compound  symmetry  case  functional  remark  result
LaTaON2  Pmc21  -  r2SCAN  -  modulus of rigidity (G) 100 GPa; modulus of elasticity in tension 253 GPa; Poisson's ratio 0.26; density ρ 9.06 g/cc; hydrostatic bulk modulus 169 GPa; universal anisotropy index A^U 0.52
MnCoGe  P63/mmc  -  HSE06  -  calculated electronic band gap 0.00 eV
FeRh3Al2  P4/mmm  -1.5% uniaxial strain along [100]  r2SCAN  -  lowest zone-center optical phonon frequency (negative if imaginary) 119.7 cm^-1
sodium copper zirconium sulfide Na2Cu2ZrS4  C2/m, no. 12  F on the S site, site 4i at 0.49 0 0.25, in the growth that favours it most  r2SCAN with HSE06 band edges  further charges may be stable  energy of formation for net charge +1 with the electron chemical potential at the VBM 0.78 eV
Y6Sn2SbTe3  C2/m, no. 12  -  r2SCAN+rVV10  -  electric field gradient Vzz at Sn 1.12 ×10²¹ V/m²; EFG asymmetry parameter η at the Sn site 0.16; electric field gradient Vzz at Sb 1.94 ×10²¹ V/m²; EFG asymmetry parameter η at the Sb site 0.52; size of the Sb NMR quadrupolar coupling CQ 25.5 MHz; highest-frequency Sb NQR line 7.31 MHz
CaScLi2Ga2 intermetallic  P-3m1, no. 164  +4.5% biaxial strain in the (0001) plane, other dimensions held  PBEsol  -  lowest zone-center optical phonon frequency (negative if imaginary) 70.41 cm^-1
Rb2CaF2I2  I4/mmm, no. 139  -  AK13  -  hole effective mass mh* harmonically averaged over directions 1.869 m0
strontium magnesium iridium oxide Sr3MgIrO6  R-3c, no. 167  (01-12) surface plane, top layer a half-occupied layer of O, then a half-occupied layer of O and SrMg  r2SCAN  -  work function φ 3.87 eV